DFT results

SrZnNi(PO$_4$)$_2$ (space group P-1, No. 2) by r2SCAN+U → elastic constant (C45) 1.2 GPa, elastic constant (C46) 2.3 GPa, elastic constant (C56) 7.6 GPa
KTe4Tl2U (space group P2/m) by r2SCAN+rVV10 → site moments (U) 2.07 μB